DFT results

DFT (PBEsol) gives Sc2SSe2 in Immm a lowest zone-center optical phonon frequency (negative if imaginary) of 107.7 cm⁻¹.
r2SCAN+D4 gives In3 N2 P1 in P3m1 (uniaxially strained by +3% along [11-20], zero transverse strain) a calculated band gap of 0.00 eV.
DFT (PBEsol) gives Mg3Cd2ZnS6 in P3m1 an electron effective mass m* of 0.20 mₑ.
r2SCAN meta-GGA predicts that NaMg2TcN4 in Pmn21 has a principal component of the electric field gradient at the sodium site of -0.81 ×10²¹ V/m², an EFG asymmetry parameter η at the Na site of 0.23, a Na quadrupolar coupling constant CQ (absolute value) of 2.05 MHz, a frequency of the uppermost Na NQR line of 1.03 MHz, a principal component of the electric field gradient at the magnesium site of -0.81 ×10²¹ V/m² and an EFG asymmetry parameter η at the Mg site of 0.68.